DFT results

MACE-MPA-0 (machine-learned potential) run on α-SnSe (remark: doubtful: it includes the strain energy of another functional's geometry) finished: heat of formation = -0.4 eV per atom; vs experiment: formation enthalpy -88.7 kJ/mol (298.15 K)
r2SCAN+rVV10 run on La3Co (space group P-6m2) finished: heat of formation = 0.2 eV per atom
DFT (PBEsol) run on Sr3Ca (space group Pm-3m) finished: heat of formation = 0.0 eV per atom
r2SCAN meta-GGA run on WC-type MoN (space group P-6m2) finished: heat of formation = -0.4 eV per atom; vs experiment: MoN (phase not stated): formation enthalpy -17 kcal/mol
r2SCAN+rVV10 run on Y3NCl6 (space group P-1) finished: heat of formation = -2.6 eV per atom
r2SCAN meta-GGA run on Ti2CuBe2 (space group P4/mbm) finished: heat of formation = -0.2 eV per atom
DFT-LDA run on ordered CuAl0.5In0.5Te2 (space group I-4) finished: heat of formation = -0.3 eV per atom
r2SCAN meta-GGA run on Y2FeC2 (space group Pnma) finished: heat of formation = -0.3 eV per atom